Computed values

* Sc4GeAs2S (P2/m): r²SCAN mean atomic volume 20.0 Å³ per atom
* tetragonal LaGaSn2 (P4/mmm, tetragonal): r²SCAN mean atomic volume 25.8 Å³ per atom
* monoclinic Sc2Zr3NbN6 (C2/m, monoclinic): r²SCAN mean atomic volume 11.6 Å³ per atom
* trigonal Ni8CrGe8Te7O48 (P312, trigonal): r²SCAN+U mean atomic volume 10.5 Å³ per atom
* Al2Mo4W (R3m): r²SCAN mean atomic volume 15.5 Å³ per atom
* monoclinic AgBi2S3F (P2_1/m, monoclinic): GGA-PBEsol mean atomic volume 20.8 Å³ per atom
* monoclinic Hg3Zn3S4Te2 (Cm, monoclinic): r²SCANh mean atomic volume 25.5 Å³ per atom
* trigonal FeCrIrO6 (P-31c, trigonal): r²SCAN+U mean atomic volume 10.2 Å³ per atom